According to r²SCAN, CdBeSe2 (space group Cm, No. 8) has a maximum phonon frequency of 516 cm^-1, a frequency of the highest longitudinal optical (LO) mode at the Γ point of 516 cm^-1, a DOS-weighted average phonon frequency ωav of 210 cm^-1, a Debye temp. (from avg. phonon frequency) of 402 K, a largest phonon band gap of 129 cm^-1 and a zero-point energy of 39.0 meV atom⁻¹.

According to r²SCAN, AlAsO4 (space group Cmmm, No. 65) has a maximum phonon frequency of 928 cm^-1, a frequency of the highest longitudinal optical (LO) mode at the Γ point of 928 cm^-1, a DOS-weighted average phonon frequency ωav of 489 cm^-1, a Debye temp. (from avg. phonon frequency) of 939 K, a largest phonon band gap of 0 cm^-1 and a zero-point energy of 91.0 meV atom⁻¹.

According to r²SCAN, Cu4P3Se4 (space group P-1, No. 2) has a maximum phonon frequency of 503 cm^-1, a DOS-weighted average phonon frequency ωav of 187 cm^-1, a Debye temp. (from avg. phonon frequency) of 359 K, a largest phonon band gap of 62 cm^-1, a zero-point energy of 34.8 meV atom⁻¹ and a specific heat at constant volume at 298 K of 0.378 J/(g K).

At the r2SCAN+rVV10 level, Sr4P2Se (space group Fd-3m, No. 227) shows a maximum phonon frequency of 282 cm^-1, a DOS-weighted average phonon frequency ωav of 141 cm^-1, a Debye temp. (from avg. phonon frequency) of 270 K, a largest phonon band gap of 20 cm^-1, a zero-point energy of 26.2 meV atom⁻¹ and a specific heat at constant volume at 298 K of 0.339 J/(g K).

According to r²SCAN, Li2O2 (space group P42/mnm) has a maximum phonon frequency of 881 cm^-1, a DOS-weighted average phonon frequency ωav of 414 cm^-1, a Debye temp. (from avg. phonon frequency) of 794 K, a largest phonon band gap of 145 cm^-1, a zero-point energy of 77.0 meV atom⁻¹ and a specific heat at constant volume at 298 K of 1.55 J/(g K).

According to r²SCAN, Co3Pt5 (space group Cmmm) has a maximum phonon frequency of 238 cm^-1, a DOS-weighted average phonon frequency ωav of 144 cm^-1, a Debye temp. (from avg. phonon frequency) of 277 K, a largest phonon band gap of 6 cm^-1, a zero-point energy of 26.8 meV atom⁻¹ and a specific heat at constant volume at 298 K of 0.166 J/(g K).

According to r²SCAN, Mg2ZnN2 (space group I4/mmm, No. 139) has a maximum phonon frequency of 823 cm^-1, a frequency of the highest longitudinal optical (LO) mode at the Γ point of 823 cm^-1, a DOS-weighted average phonon frequency ωav of 351 cm^-1, a Debye temp. (from avg. phonon frequency) of 673 K, a largest phonon band gap of 101 cm^-1 and a zero-point energy of 65.3 meV atom⁻¹.

According to r²SCAN, AgPdRhO4 (space group Imma, No. 74) (remark: may be too low, without LO-TO splitting) has a maximum phonon frequency of 607 cm^-1.

According to r²SCAN, RbPd2F5 (space group Imma, No. 74) has a maximum phonon frequency of 566 cm^-1, a frequency of the highest longitudinal optical (LO) mode at the Γ point of 566 cm^-1, a DOS-weighted average phonon frequency ωav of 229 cm^-1, a Debye temp. (from avg. phonon frequency) of 440 K, a largest phonon band gap of 25 cm^-1 and a zero-point energy of 42.6 meV atom⁻¹.

At the r2SCAN+U level, La2ZnCoO6 (space group R-3, No. 148) shows a maximum phonon frequency of 679 cm^-1, a DOS-weighted average phonon frequency ωav of 310 cm^-1, a Debye temp. (from avg. phonon frequency) of 595 K, a largest phonon band gap of 18 cm^-1, a zero-point energy of 57.7 meV atom⁻¹ and a specific heat at constant volume at 298 K of 0.405 J/(g K).

According to r2SCAN+U, AgCuFeF6 (space group C2/c) has a maximum phonon frequency of 551 cm^-1, a frequency of the highest longitudinal optical (LO) mode at the Γ point of 551 cm^-1, a DOS-weighted average phonon frequency ωav of 249 cm^-1, a Debye temp. (from avg. phonon frequency) of 477 K, a largest phonon band gap of 27 cm^-1 and a zero-point energy of 46.2 meV atom⁻¹.

At the r²SCAN level, Ba2SrSc2O6 (space group I4/mmm, No. 139) shows a maximum phonon frequency of 681 cm^-1, a frequency of the highest longitudinal optical (LO) mode at the Γ point of 662 cm^-1, a DOS-weighted average phonon frequency ωav of 276 cm^-1, a Debye temp. (from avg. phonon frequency) of 530 K, a largest phonon band gap of 0 cm^-1 and a zero-point energy of 51.3 meV atom⁻¹.